Ag3CoPd3O8 in C2/m / r2SCAN+U / formation energy -0.52 eV atom⁻¹
Ba2ZnMoO6 in Fm-3m, (100) surface, ending in half a plane of Ba over O / DFT-r2SCAN / ESS − EV (filled surface states) 0.23 eV / average surface stress (fxx + fyy)/2 (positive in tension) 0.5 N/m
Rb3Pr3P4S16 in P-1, No. 2 / r2SCAN+rVV10 (remark: 4f levels left out) / ΔE_hull 0.0 meV/atom / mass per unit volume 3.16 g/cm^3
Mo3MnGa2C2 in P3m1, (0001) surface, ending in Mn over C / DFT-r2SCAN / electron work function 4.30 eV